First-principles data

An interstitial H atom (H_i) in alpha-Mo3Bi2O12 was studied in r2SCAN with HSE06 band edges, where its E(+/0) - E_VBM equals 2.87 eV and its E_CBM - E(+/0) equals 0.82 eV.

Within HSE06, a vanadium-for-Th substitution in monoclinic ordered K1.5Na0.5ThO3 (C2/c, monoclinic) (Wyck. 4e, frac. coords [0, 0.25, 0.25]) is found to have an E(+/0) - E_VBM of 2.08 eV, an E_CBM - E(+/0) of 3.18 eV, an E(0/-) - E_VBM of 3.21 eV, an E_CBM - E(0/-) of 2.05 eV, an E(-/2-) - E_VBM of 4.39 eV and an E_CBM - E(-/2-) of 0.87 eV.

Within HSE06, the vacancy–Y complex (V_Ca–Y_Ca) in cubic CaF2 is found to have an E(0/-) - E_VBM of 1.53 eV and an E_CBM - E(0/-) of 7.92 eV.

Within PBE0, the Sc–N complex (Sc_Hf–N_O) in monoclinic HfO2 (P21/c, monoclinic) (remark: N_O–Sc_Hf(+3) has rearranged away from the named sites) is found to have an E(3+/2+) - E_VBM of 1.88 eV.

A Cu monovacancy (V_Cu) in hexagonal CuCaSb (P63/mmc, hexagonal) was studied in r2SCAN with HSE06 band edges (remark: Its formation energy is below zero at every Fermi level, so either the crystal takes up this defect in bulk, or a competing phase that would limit it isn't listed), where its E(0/-) - E_VBM equals 0.01 eV and its E_CBM - E(0/-) equals 0.29 eV.

An O interstitial (O_i) in orthorhombic MgBaO2 (Cmcm, orthorhombic) was studied in HSE06 (remark: further charges may be stable), where its E(0/-) - E_VBM equals 2.95 eV, its E_CBM - E(0/-) equals 1.74 eV, its E(-/2-) - E_VBM equals 3.24 eV and its E_CBM - E(-/2-) equals 1.45 eV.

Within HSE06, the Mg–C complex (Mg_Si–C_O) in quartz (SiO2) (P3221, trigonal) (remark: C_O–Mg_Si(-3) may not be converged) is found to have an E(2-/3-) - E_VBM of 6.45 eV and an E_CBM - E(2-/3-) of 1.34 eV.

Within HSE06, Hf on In's site next to W on In's site in bixbyite In2O3 (Ia-3) (remark: Hf_In–W_In(+4) may not be converged) is found to have an E(4+/3+) - E_VBM of 2.18 eV and an E_CBM - E(4+/3+) of 0.42 eV.

Within DD-RSH-CAM, an O monovacancy (V_O) in Rh2O3(II)-type Al2O3 (4c site (0, 0.95, 0.25)) (remark: further charges may be stable) is found to have an E(2+/+) - E_VBM of 5.45 eV, an E_CBM - E(2+/+) of 3.87 eV, an E(+/0) - E_VBM of 5.62 eV and an E_CBM - E(+/0) of 3.71 eV.

A Be monovacancy (V_Be) in tetragonal BeHgSe2 (I-42d, tetragonal) was studied in HSE06, where its E(2+/0) - E_VBM equals 0.47 eV, its E_CBM - E(2+/0) equals 1.39 eV, its E(0/2-) - E_VBM equals 0.68 eV and its E_CBM - E(0/2-) equals 1.17 eV.

Ag vacancy in C6H4Ag2N8 (Pna21) (site 4a at 0.15 0.79 0.39) was studied in r2SCAN+rVV10 with HSE06 band edges (remark: further charges may be stable), where its E(0/-) - E_VBM equals 1.38 eV and its E_CBM - E(0/-) equals 1.47 eV.

The Sc–Cl complex (Sc_Zr–Cl_O) in monoclinic ZrO2 (P21/c, monoclinic) was studied in r2SCAN, where its E(2+/0) - E_VBM equals 0.15 eV and its E(0/-) - E_VBM equals 4.18 eV.

An O monovacancy (V_O) in orthorhombic Al4CO4 (Cmc21, orthorhombic) (4a position with (x, y, z) = (0, 0.2, 0.84)) was studied in HSE06, where its E(2+/+) - E_VBM equals 2.00 eV, its E_CBM - E(2+/+) equals 3.19 eV, its E(+/0) - E_VBM equals 2.18 eV, its E_CBM - E(+/0) equals 3.00 eV, its E(0/-) - E_VBM equals 5.14 eV and its E_CBM - E(0/-) equals 0.04 eV.

A N-for-O substitution (N_O) in monoclinic Pd5Sr6O15 (C2, monoclinic) (site multiplicity 2, Wyckoff letter b, coordinates 0, 0.32, 0.5) was studied in r2SCAN with HSE06 band edges, where its E(+/0) - E_VBM equals 0.01 eV, its E_CBM - E(+/0) equals 2.54 eV, its E(0/-) - E_VBM equals 1.30 eV and its E_CBM - E(0/-) equals 1.25 eV.

A N-for-S substitution (N_S) in 4H-SnS2 (2b position, fractional coordinates 1/3, 2/3, 0.38) was studied in HSE06, where its E(3+/+) - E_VBM equals 0.78 eV, its E_CBM - E(3+/+) equals 1.37 eV, its E(+/0) - E_VBM equals 1.18 eV, its E_CBM - E(+/0) equals 0.98 eV, its E(0/-) - E_VBM equals 1.36 eV and its E_CBM - E(0/-) equals 0.79 eV.

Within r2SCAN with HSE06 band edges, Nd on Mg's site in chalcopyrite MgSiAs2 (I-42d) (remark: 4f levels left out) is found to have an E(+/0) - E_VBM of 1.69 eV and an E_CBM - E(+/0) of 0.12 eV.

Within r2SCAN+rVV10 with HSE06 band edges, a F-for-Te substitution (F_Te) in cubic ordered ZnTe0.25Se0.75 (P-43m, cubic) is found to have an E(+/-) - E_VBM of 1.61 eV and an E_CBM - E(+/-) of 0.52 eV.

Within HSE06, a B monovacancy (V_B) in tetragonal LiGeBO4 (I-4, tetragonal) (remark: further charges may be stable) is found to have an E(3+/+) - E_VBM of 0.40 eV, an E_CBM - E(3+/+) of 6.38 eV, an E(+/0) - E_VBM of 2.65 eV, an E_CBM - E(+/0) of 4.14 eV, an E(0/-) - E_VBM of 2.79 eV and an E_CBM - E(0/-) of 3.99 eV.

A Ge interstitial (Ge_i) in scheelite HfGeO4 was studied in r2SCAN with HSE06 band edges (remark: further charges may be stable), where its E(4+/2+) - E_VBM equals 3.50 eV, its E_CBM - E(4+/2+) equals 2.71 eV, its E(2+/0) - E_VBM equals 3.98 eV, its E_CBM - E(2+/0) equals 2.23 eV, its E(0/2-) - E_VBM equals 4.47 eV and its E_CBM - E(0/2-) equals 1.74 eV.

Within r2SCAN+rVV10 with HSE06 band edges, interstitial Cu in CuTiPSe5 (P-1) is found to have an E(+/0) - E_VBM of 0.53 eV and an E_CBM - E(+/0) of 0.41 eV.

An interstitial H atom (H_i) in orthorhombic NaP (P212121, orthorhombic) was studied in r2SCAN with HSE06 band edges, where its E(+/-) - E_VBM equals 1.02 eV and its E_CBM - E(+/-) equals 0.53 eV.

A Ti monovacancy (V_Ti) in orthorhombic Sn7Ti3O20 (Cmmm, orthorhombic) (2a position with (x, y, z) = (0, 0, 0)) was studied in r2SCAN with HSE06 band edges, where its E(0/3-) - E_VBM equals 1.64 eV and its E_CBM - E(0/3-) equals 2.07 eV.

Within HSE06, interstitial Al in GaAl3N4 (Pmn21) is found to have an E(0/-) - E_VBM of 4.61 eV and an E_CBM - E(0/-) of 0.35 eV.

Within r2SCAN with HSE06 band edges, Ti vacancy in Ti2RhIrAs2 (Pm) (site 1a at 0 0 0) is found to have an E(3-/4-) - E_VBM of 0.84 eV and an E_CBM - E(3-/4-) of 0.88 eV.

Within HSE06, the Mg–Be complex (Mg_Al–Be_Al) in AlN is found to have an E(+/0) - E_VBM of 0.06 eV, an E_CBM - E(+/0) of 5.54 eV, an E(0/-) - E_VBM of 0.76 eV, an E_CBM - E(0/-) of 4.84 eV, an E(-/2-) - E_VBM of 1.65 eV and an E_CBM - E(-/2-) of 3.95 eV.

An O monovacancy (V_O) in tetragonal TaAlO4 (I41md, tetragonal) (site multiplicity 8, Wyckoff letter b, coordinates 0, 0.2, 0.25) was studied in HSE06 (remark: further charges may be stable), where its E(2+/+) - E_VBM equals 3.41 eV, its E_CBM - E(2+/+) equals 0.87 eV, its E(+/0) - E_VBM equals 3.99 eV and its E_CBM - E(+/0) equals 0.29 eV.

A C-for-S substitution (C_S) in cubic ZnS was studied in DD-RSH-CAM (remark: further charges may be stable), where its E(0/-) - E_VBM equals 1.61 eV, its E_CBM - E(0/-) equals 2.47 eV, its E(-/2-) - E_VBM equals 2.64 eV and its E_CBM - E(-/2-) equals 1.44 eV.

Within DD-RSH-CAM, antisite Al on the As sublattice (Al_As) in monoclinic Al2Ca3As4 (C2/c, monoclinic) (crystallographic site 8f, atomic coordinates (0.11, 0.33, 0.48)) is found to have an E(-/2-) - E_VBM of 1.26 eV and an E_CBM - E(-/2-) of 0.60 eV.

Within DD-RSH-CAM, Cl vacancy in CdCON2H4Cl2 (P-1) (site 2i at 0.29 0.5 0.68) is found to have an E(+/-) - E_VBM of 4.70 eV and an E_CBM - E(+/-) of 2.66 eV.

Within HSE06, a Mg-for-Ga substitution (Mg_Ga) in feldspar-type Ga2SrSi2O8 (crystallographic site 8f, atomic coordinates (0.13, 0.07, 0.88)) (remark: further charges may be stable) is found to have an E(0/-) - E_VBM of 1.07 eV and an E_CBM - E(0/-) of 4.79 eV.

Within HSE06, Bi on Pb's site in NaPbB5O9 (P21/c) is found to have an E(+/0) - E_VBM of 3.93 eV, an E_CBM - E(+/0) of 2.01 eV, an E(0/-) - E_VBM of 4.73 eV and an E_CBM - E(0/-) of 1.21 eV.

Within DD-RSH-CAM, a Se monovacancy (V_Se) in tetragonal GaAg2BSe4 (I-4, tetragonal) is found to have an E(2+/0) - E_VBM of 0.78 eV, an E_CBM - E(2+/0) of 1.51 eV, an E(0/-) - E_VBM of 2.13 eV, an E_CBM - E(0/-) of 0.15 eV, an E(-/2-) - E_VBM of 2.15 eV and an E_CBM - E(-/2-) of 0.13 eV.